{"compound": "U2K2O7", "space_group": "P21/c", "method": "r²SCAN", "P_s [μC cm⁻²]": 0.0}
{"compound": "GaBaF5", "space_group": "P21", "method": "r²SCAN", "P_s [μC cm⁻²]": 39.2, "ferroelectric switching barrier (upper bound) [meV/atom]": 146, "potential-well depth of the polar phase (upper limit) [meV/atom]": 6.6, "upper limit of the intrinsic coercive field [MV/cm]": 174, "energy of the nonpolar reference structure relative to the polar phase [meV/atom]": 6.6}
{"compound": "InLaBa2O5", "space_group": "Cmc21", "method": "r²SCAN", "P_s [μC cm⁻²]": 41.1, "ferroelectric switching barrier (upper bound) [meV/atom]": 70.8, "potential-well depth of the polar phase (upper limit) [meV/atom]": 70.8, "upper limit of the intrinsic coercive field [MV/cm]": 27.2, "energy of the nonpolar reference structure relative to the polar phase [meV/atom]": 70.8}
{"compound": "AlGd3O6", "space_group": "Cmc21", "method": "r²SCAN", "P_s [μC cm⁻²]": 29.6, "ferroelectric switching barrier (upper bound) [meV/atom]": 66.5, "potential-well depth of the polar phase (upper limit) [meV/atom]": 43.3, "upper limit of the intrinsic coercive field [MV/cm]": 71.6, "energy of the nonpolar reference structure relative to the polar phase [meV/atom]": 43.3}